According to r²SCAN, ZrFeRhSi₂ (I-4m2, #119) has a field gradient Vzz (Rh) of 3.03 ×10²¹ V/m², a field gradient's asymmetry (Rh) of 0.26, a field gradient Vzz (Si) of 1.02 ×10²¹ V/m² and a field gradient's asymmetry (Si) of 0.60.
At the r²SCAN level, Sc2Fe2GeSiC (Cm) shows a field gradient Vzz (Ge) of 4.23 ×10²¹ V/m², a field gradient's asymmetry (Ge) of 0.22, a quadrupole coupling size (Ge) of 20.1 MHz, a highest NQR line (Ge) of 3.33 MHz, a field gradient Vzz (Si) of 2.33 ×10²¹ V/m² and a field gradient's asymmetry (Si) of 0.12.
According to r2SCAN+rVV10, Ca8Bi4H2O (I4/mmm) has a field gradient Vzz (O) of 3.47 ×10²¹ V/m², a field gradient's asymmetry (O) of 0.00, a quadrupole coupling size (O) of 2.15 MHz, a highest NQR line (O) of 0.644 MHz and a field gradient Vzz (H) of 0.00 ×10²¹ V/m².
According to r²SCAN, La2CuZn4Ga3 (P-4m2) has a field gradient Vzz (La) of 6.00 ×10²¹ V/m², a field gradient's asymmetry (La) of 0.50, a quadrupole coupling size (La) of 29.9 MHz, a highest NQR line (La) of 6.23 MHz, a field gradient Vzz (Cu) of -0.37 ×10²¹ V/m² and a field gradient's asymmetry (Cu) of 0.00.
At the r²SCAN level, Ti₄CBi₂ (I4/mmm, #139) shows a field gradient Vzz (C) of -0.50 ×10²¹ V/m², a field gradient's asymmetry (C) of 0.13, a field gradient Vzz (Bi) of -2.14 ×10²¹ V/m², a field gradient's asymmetry (Bi) of 0.18, a quadrupole coupling size (Bi) of 21.8 MHz and a highest NQR line (Bi) of 3.63 MHz.
According to r2SCAN+U, Sr₃YCo₂O₈ (Pm, #6) has a field gradient Vzz (Y) of -7.64 ×10²¹ V/m² and a field gradient's asymmetry (Y) of 0.24.
According to r²SCAN, CaFe₂B₆ (Immm, #71) has a field gradient Vzz (Ca) of 0.97 ×10²¹ V/m², a field gradient's asymmetry (Ca) of 0.56, a quadrupole coupling size (Ca) of 0.953 MHz, a highest NQR line (Ca) of 0.197 MHz, a field gradient Vzz (Fe) of -5.47 ×10²¹ V/m² and a field gradient's asymmetry (Fe) of 0.71.
At the r2SCAN+rVV10 level, SnH₅C₂PO₃ (Cc, #9) shows a field gradient Vzz (Sn) of -25.6 ×10²¹ V/m², a field gradient's asymmetry (Sn) of 0.19, a field gradient Vzz (P) of -3.11 ×10²¹ V/m² and a field gradient's asymmetry (P) of 0.21.
According to r²SCAN, Tl₄HgU₃O₁₂ (Im-3m, #229) has a field gradient Vzz (Tl) of 3.45 ×10²¹ V/m², a field gradient's asymmetry (Tl) of 0.00, a field gradient Vzz (Hg) of 0.00 ×10²¹ V/m², a field gradient Vzz (U) of 33.7 ×10²¹ V/m² and a field gradient's asymmetry (U) of 0.00.
At the r2SCAN+rVV10 level, Cs₃HI₂ (P-3m1, #164) shows a field gradient Vzz (H) of -0.032 ×10²¹ V/m², a field gradient's asymmetry (H) of 0.00, a quadrupole coupling size (H) of 0.0022 MHz, a highest NQR line (H) of 0.0017 MHz, a field gradient Vzz (I) of 3.53 ×10²¹ V/m² and a field gradient's asymmetry (I) of 0.00.
At the r²SCAN level, Sr₂Ta₂O₇ (C2/m, #12) shows a field gradient Vzz (Sr) of 3.90 ×10²¹ V/m², a field gradient's asymmetry (Sr) of 0.28, a quadrupole coupling size (Sr) of 28.8 MHz, a highest NQR line (Sr) of 4.76 MHz, a field gradient Vzz (Ta) of 18.0 ×10²¹ V/m² and a field gradient's asymmetry (Ta) of 0.21.
At the r²SCAN level, La₂Ru₃Ge (R-3m, #166) shows a field gradient Vzz (La) of 8.19 ×10²¹ V/m², a field gradient's asymmetry (La) of 0.00, a quadrupole coupling size (La) of 40.8 MHz, a highest NQR line (La) of 8.74 MHz, a field gradient Vzz (Ru) of -8.13 ×10²¹ V/m² and a field gradient's asymmetry (Ru) of 0.76.
At the r²SCAN level, SrScOsO6 (P312) shows a field gradient Vzz (Sr) of -3.31 ×10²¹ V/m², a field gradient's asymmetry (Sr) of 0.04, a quadrupole coupling size (Sr) of 24.4 MHz, a highest NQR line (Sr) of 4.06 MHz, a field gradient Vzz (Sc) of 2.02 ×10²¹ V/m² and a field gradient's asymmetry (Sc) of 0.94.
According to r²SCAN, LiTaO3 (P-1) has a field gradient Vzz (Li) of 0.148 ×10²¹ V/m², a field gradient's asymmetry (Li) of 0.59, a quadrupole coupling size (Li) of 0.143 MHz, a highest NQR line (Li) of 0.076 MHz, a field gradient Vzz (Ta) of 9.52 ×10²¹ V/m² and a field gradient's asymmetry (Ta) of 0.33.
At the r²SCAN level, K2SiN2 (Ibam) shows a field gradient Vzz (K) of -3.78 ×10²¹ V/m², a field gradient's asymmetry (K) of 0.11, a quadrupole coupling size (K) of 5.50 MHz, a highest NQR line (K) of 2.76 MHz, a field gradient Vzz (Si) of -2.03 ×10²¹ V/m² and a field gradient's asymmetry (Si) of 0.43.
According to r2SCAN+rVV10, BaGdAuSe₂S (Cmcm, #63) has a field gradient Vzz (Ba) of -0.37 ×10²¹ V/m², a quadrupole coupling size (Ba) of 2.13 MHz, a highest NQR line (Ba) of 1.15 MHz, a field gradient Vzz (Gd) of 4.84 ×10²¹ V/m² and a field gradient's asymmetry (Gd) of 0.74.